Compound	Space group	Method	N(E_F) [per eV per atom]
SrCa₂YSe₄	No. 10	r2SCAN+rVV10	0.25
Hf₄GaC₂	No. 63	r²SCAN	0.41
Ag₄SnSb	No. 99	r²SCAN	0.29
CaRu₂AsP	No. 107	r²SCAN	0.26
MgMnNi₂C	No. 123	r²SCAN	0.31
Ba4AuZn2	Cmcm	r²SCAN	0.89
Co₂Cu	No. 164	r²SCAN	0.51
CaLa2SnN	P4/mmm	r2SCAN+rVV10	0.44
Pt₂AuB₂	No. 139	r²SCAN	0.22
Ba2MgAg4Sn3	P-4m2	r²SCAN	0.40
SrLa₃Co	No. 65	r²SCAN	1.43
LaCuAl₂Si	No. 107	r²SCAN	0.28